r²SCAN+rVV10 predicts that Ba6OSSi2 (P2_1/c, no. 14) has a strongest Raman line above 50 cm⁻¹ of 153 cm⁻¹, a scattering efficiency of the strongest Raman line above 50 cm⁻¹ of 12770.3 10⁻⁹ per cm and steradian, a scattering efficiency of all the Raman lines above 50 cm⁻¹, longitudinal ones aside of 50188.2 10⁻⁹ per cm and steradian, a share of the strongest Raman line in the spectrum's area of 25 % and a highest vibration at Γ, without the longitudinal shift of 267 cm⁻¹.